Computed values

compound; symmetry; method; remark; magnetic moment [μB/formula unit]
FeNiNa2O4; P2/m, No. 10; DFT (r2SCAN); -; 3.00
Pt3CoO6; Cmmm, No. 65; MS1; not the ground state; 3.0
PdFe; Pm-3m, No. 221; r²SCAN+rVV10; not the ground state; 3.56
VTiPb2O6; I4mm, No. 107; DFT-PBEsol; -; 0.00
Ir2Co3; C2/m, No. 12; DFT (r2SCAN); -; 7.04
AgNi5; P4/mmm, No. 123; rVV10+SOC; another spin order may be lower; 2.76
CoFe7; Fm-3m, No. 225; hybrid DFT (HSE06); another spin order may be lower; 23.39
Ni2Mg3CuO6; Cm, No. 8; r²SCAN+U; -; 0.00
M-NbYO4; -; r²SCAN+rVV10; -; 0.00
Ni7Sc4Si6; Im-3m, No. 229; DFT (r2SCAN); -; 0.00
SrZnCoP2O8; P-1, No. 2; r²SCAN+U; -; 0.00
Fe17Tb2C; C2/m, No. 12; DFT (r2SCAN); 4f moments left out; 42.22
Bi4Au2Sr; P42/mnm, No. 136; r²SCAN+rVV10; -; 0.00
GaNi3P3; I4/mmm, No. 139; r²SCAN+rVV10; -; 0.00
NaSc4Se5; Immm; r²SCAN+rVV10; -; 0.00
NbHfO4; I41md, No. 109; DFT (r2SCAN); -; 0.00
MnTe2; Fd-3m, No. 227; hybrid DFT (HSE06); -; 3.26
SrMn4Ga12; Im-3m; DFT-PBE; another spin order may be lower; 3.1
YZnSn2; P4/nmm; DFT (r2SCAN); -; 0.00
NpTe; Pm-3m, No. 221; DFT (r2SCAN); -; 4.99
C5H10N2NiO8; P-1, No. 2; hybrid DFT (HSE06); another spin order may be lower; 2.00
BeSiSe3; Cc, No. 9; DFT (r2SCAN); -; 0.00
ScWAs3; P21/m; r²SCAN+rVV10; -; 0.00
Ga4Cu3PS6; R3, No. 146; DFT (r2SCAN); -; 0.00